Simulation summary

Within r2SCAN, Al2V4O9 (space group P-3c1) is found to have a shear modulus of 118 GPa and a Young's modulus (Y) of 302 GPa.
Within r2SCAN+rVV10, In(110) (I4/mmm) on ZrGe2(010) (Cmcm) is found to have a work of interfacial separation of 1.72 J/m², a minimum distance across the interface d_min of 2.76 Å and a contact potential of -0.270 eV.
ScPd4Ga3 (space group R-3m) was studied in r2SCAN, where its calculated E_gap equals 0.0 eV.
Within r2SCAN, Na8VP4 (space group Fd-3m) is found to have a site-resolved magnetic moment (V) of 1.06 μB and a site-resolved magnetic moment (P) of -0.05 μB.
Within PBEsol+DMFT, Cs2CrClBr5 (space group I4mm) (+1.2% isotropic strain within the (001) plane) is found to have a largest paramagnetic-state d-shell local moment at long times of 3.122 μB and a largest unscreened (instantaneous) d-shell local moment of 3.359 μB.
Within r2SCAN+rVV10, TlPdBr3 (space group C2/c) is found to have a hole effective mass along a direction 4° from [101] of 0.45 mₑ, a hole effective mass along a direction 4° from [10−1] of 2.3 mₑ and a b-axis hole effective mass of 24 mₑ.
chalcopyrite ZnGeP2 (space group I-42d) was studied in r2SCAN, where its fixed-lattice dE_VBM/dT at 300 K equals 0.08 meV/K, its shift of the valence band top due to zero-point vibrations in a fixed cell equals 21 meV and its fixed-lattice ΔE_VBM(300 K) equals 36 meV.
SrFe2AmO6 (space group Pmn21) was studied in r2SCAN+U, where its average QTAIM charge of Sr equals 1.62 e, its average QTAIM charge of Fe equals 1.89 e, its average QTAIM charge of Am equals 2.32 e and its average QTAIM charge of O equals -1.28 e.
Within WC, La2YLuO6 (space group P21/c) (remark: doubtful: it includes the strain energy of another functional's geometry) is found to have a formation energy of -3.7 eV per atom.
Sn2Se3S (space group P-1) was studied in r2SCAN and r2SCAN+rVV10, where its high-frequency dielectric constant ε∞ equals 7.73, its ionic dielectric constant equals 6.73, its index of refraction equals 2.78, its Δn equals 0.588, its reflectance R (hν < Eg) equals 0.222 and its electronic polarizability equals 25.7 Å³ per formula unit.
Within r2SCAN+SOC, Ba2Ca2As2O (space group I4/mmm) is found to have an Eg (r2SCAN+SOC) of 0.69 eV.
Within HSE06+SOC, Bi2O2S (space group I4/mmm) is found to have an intrinsic Seebeck coefficient at 900 K with DOS scattering of -625 μV K⁻¹.
HgAl2TeSe3 (space group P1) was studied in r2SCAN+rVV10, where its n(Hg 5d) per atom summed over filled states equals 10, its occupied Hg 5d band center relative to the valence band maximum equals -6.35 eV, its n(Al 3p) per atom summed over filled states equals 1.7, its n(Te 5s) per atom summed over filled states equals 1.7, its occupied Te 5s band center relative to the valence band maximum equals -10.46 eV and its n(Te 5p) per atom summed over filled states equals 4.5.
Within r2SCAN with HSE06 band edges, F on O's site in Li4UO5 (space group I4/m) (site 8h at 0.09 0.71 0, in the growth that favours it most) is found to have a defect formation energy at mid-gap of -0.03 eV.
Within r2SCAN, the (001) Cu2UO2(PO4)2 surface (space group C2/m) (top layer a half layer of Cu, then O) is found to have an out-of-plane displacement of outer copper atoms (positive away from the slab centre) of -0.79 Å.
Mg5Sn3(CN2)2N6 (space group R-3m) (temperature: 300) was studied in Boltzmann equation in r2SCAN, where its average κL at 300 K (BTE, r2SCAN) equals 11.02 W m⁻¹ K⁻¹, its smallest eigenvalue of the κL tensor at 300 K (r2SCAN-BTE) equals 5.98 W m⁻¹ K⁻¹, its lattice thermal conductivity anisotropy ratio κ_max/κ_min at 300 K (BTE, r2SCAN) equals 2.26, its mean relative spectral width of the phonon modes at 300 K from Boltzmann transport theory at the r²SCAN level equals 1.83 % and its relative coherence contribution to the lattice thermal conductivity at 300 K (BTE, r2SCAN) equals 3.51 %.
CsPrS2 (space group P63/mmc) was studied in r2SCAN+rVV10 and r2SCAN, where its electron Fröhlich parameter αe equals 2.03, its polaronic binding energy of a conduction electron equals 68 meV, its polaron effective mass m*p (electron) equals 0.82 mₑ and its average longitudinal optical (LO) phonon energy equals 33 meV.
Within HSE06, SrMn(PO4)2 (space group C2/m) is found to have a max. abs. magnetic moment per Mn atom (within atomic spheres) of 2.56 μB.
Within r2SCAN+rVV10 shifted to the HSE06 gap, C4H14N2O7S2Zn (space group P-1) is found to have an E_onset (direct absorption, α = 1/μm) of 6.30 eV, a calculated absorption onset relative to the band gap of 0.04 eV, an E_onset (direct absorption, α = 10/μm) of 6.43 eV, a direct contribution to the absorption coefficient at 589 nm of 0.00 per μm and a theoretical maximum power conversion efficiency of a 0.5 μm thick solar cell from direct absorption of 0.0 %.
Within r2SCAN+U, Cr3Ti3Nb2O16 (space group P1) is found to have an elastic stiffness constant C11 of 238 GPa, an elastic stiffness constant C12 of 75.0 GPa, an elastic stiffness constant C13 of 66.5 GPa, an elastic stiffness constant C22 of 249 GPa, an elastic stiffness constant C23 of 72.0 GPa and an elastic stiffness constant C33 of 187 GPa.
Within HSE06, Ba2SrAg (space group P4/mmm) is found to have a calculated E_gap of 0.0 eV.
Cs2GdTbTe4 (space group P-3m1) was studied in r2SCAN+rVV10, where its shortest Tb–Te bond length equals 3.11 Å, its shortest Gd–Te bond length equals 3.12 Å and its shortest Cs–Te bond length equals 3.77 Å.
Ag2PbGeS4 (space group Ama2) was studied in r2SCAN, where its Kurtz–Perry effective second-harmonic generation coefficient dKP equals 19.1 pm/V, its largest nonlinear optical coefficient d with fundamental and second harmonic polarised in the same direction equals 31.0 pm/V and its Miller's rule coefficient Δ equals 0.063 pm/V.
Within r2SCAN+rVV10, K4Mg3Cl10 (space group I4/mmm) is found to have a mean atomic volume of 25 A^3/atom.